DFT results

Q: What does PET-OMat-S (machine-learned potential) give for MnMoV6 in Cmmm?
A: The volume is 13.3 Å³ per atom.

Q: What does DFT-r2SCAN give for GaTaO4 in P1?
A: The volume is 10.8 Å³ per atom.